First-principles data

When Ag4Pt [#166] is calculated with BEEF-vdW, the density of states N(E) averaged over approximately EF ± 0.2 eV is 0.339 states/eV per atom.

When AlPt4Ti [#65] (+3% biaxial strain in the (001) plane, other dimensions held) is calculated with WC, the density of states N(E) averaged over approximately EF ± 0.2 eV is 0.442 states/eV per atom.